Computed values

## Rb2PO3F (space group Pnma), holes
HSE06+SOC results
remark: The holes are so heavy that they may hop rather than move in bands, which the calculation assumes
Seebeck coefficient at 300 K (doping 1e+18 per cm³): 716 μV/K
Seebeck coefficient at 300 K (doping 1e+19 per cm³): 518 μV/K
Seebeck coefficient at 300 K (doping 1e+20 per cm³): 320 μV/K
Seebeck coefficient at 300 K (doping 1e+21 per cm³): 129 μV/K

## CuAlTe2 (space group I-42d), holes
r2SCAN+SOC results
Seebeck coefficient at 300 K (doping 1e+18 per cm³): 448 μV/K
Seebeck coefficient at 300 K (doping 1e+19 per cm³): 262 μV/K
Seebeck coefficient at 300 K (doping 1e+20 per cm³): 112 μV/K
Seebeck coefficient at 300 K (doping 1e+21 per cm³): 40 μV/K

## La2SiO5 (space group C2/c), holes
r2SCAN+SOC results
remark: The holes are so heavy that they may hop rather than move in bands, which the calculation assumes
Seebeck coefficient at 300 K (doping 1e+18 per cm³): 703 μV/K
Seebeck coefficient at 300 K (doping 1e+19 per cm³): 505 μV/K
Seebeck coefficient at 300 K (doping 1e+20 per cm³): 309 μV/K
Seebeck coefficient at 300 K (doping 1e+21 per cm³): 128 μV/K

## Y3GaO6 (space group Cmc2_1), electrons
HSE06+SOC results
Seebeck coefficient at 300 K (doping 1e+18 per cm³): -395 μV/K
Seebeck coefficient at 300 K (doping 1e+19 per cm³): -205 μV/K
Seebeck coefficient at 300 K (doping 1e+20 per cm³): -65 μV/K

## Ga4GeSb2Te (space group I-42m), holes
r2SCAN+SOC results
remark: The undoped crystal's own electrons and holes change the coefficient by 10 μV/K or more up to 10¹⁸ per cm³ at 600 K and up to 10¹⁹ at 900 K, and the second set's often at heavier doping and lower temperature too. Those values, of which some even have their sign reversed, hang on the gap, and on giving electrons and holes the same relaxation time. r2SCAN usually makes a gap too narrow. HSE06 gives these bands a gap of 0.74 eV
Seebeck coefficient at 300 K (doping 1e+18 per cm³): 372 μV/K
Seebeck coefficient at 300 K (doping 1e+19 per cm³): 202 μV/K
Seebeck coefficient at 300 K (doping 1e+20 per cm³): 75 μV/K

## Ba2CaIn2As4 (space group C2/m), electrons
HSE06+SOC results
Seebeck coefficient at 300 K (doping 1e+18 per cm³): -371 μV/K
Seebeck coefficient at 300 K (doping 1e+19 per cm³): -186 μV/K
Seebeck coefficient at 300 K (doping 1e+20 per cm³): -84 μV/K
Seebeck coefficient at 300 K (doping 1e+21 per cm³): -13 μV/K

## Sr2As6O11 (space group P1), electrons
HSE06+SOC results
Seebeck coefficient at 300 K (doping 1e+18 per cm³): -633 μV/K
Seebeck coefficient at 300 K (doping 1e+19 per cm³): -435 μV/K
Seebeck coefficient at 300 K (doping 1e+20 per cm³): -241 μV/K
Seebeck coefficient at 300 K (doping 1e+21 per cm³): -69 μV/K

## Cd5SeS4 (space group R3m), holes
HSE06+SOC results
Seebeck coefficient at 300 K (doping 1e+18 per cm³): 430 μV/K
Seebeck coefficient at 300 K (doping 1e+19 per cm³): 233 μV/K
Seebeck coefficient at 300 K (doping 1e+20 per cm³): 66 μV/K
Seebeck coefficient at 300 K (doping 1e+21 per cm³): 24 μV/K